DFT results

ruthenium monoboride (RuB) (P63/mmc) / r2SCAN+rVV10 / unit cell volume (4 atoms) 40.10 Å³
Cu (Fm-3m) / r²SCAN / unit cell volume (4 atoms) 46.31 Å³
ReMoO6 (P21/m) / PET-MAD-S 1.6 (machine-learned potential) / unit cell volume (16 atoms) 214.6 Å³
rock-salt barium monoxide / optB88-vdW / unit cell volume 176.8 Å³ / number of formula units Z 4 / volume per atom 22.10 Å³
K3OI (Pm-3m) / HISS+SOC / unit cell volume 147.9 Å³ / number of formula units Z 1
ScHfOs2 (Fm-3m) / r²SCAN / unit cell volume 267.0 Å³ / number of atoms in the cell 16 / volume per atom 16.69 Å³
Sb3O4Br (P4/mmm) / r²SCAN / unit cell volume 132.8 Å³ / number of atoms in the cell 8
OsBr5 (P-1) / r2SCAN+rVV10 / unit cell volume (Z = 2) 340.6 Å³ / volume per atom 28.38 Å³
Ga3PAsSb (Cm) / PBEsol / unit cell volume (12 atoms) 282.3 Å³ / volume per atom 23.52 Å³
BaRu2C2 (I4/mmm) / r²SCAN / unit cell volume (Z = 2) 164.1 Å³
MgZnO2 (P-3m1) / PET-MAD-S 1.6 (machine-learned potential) / unit cell volume 114.1 Å³ / number of formula units Z 3 / volume per atom 9.506 Å³
Na3Fe5O8 (P1) / r²SCAN / unit cell volume 204.0 Å³ / number of atoms in the cell 16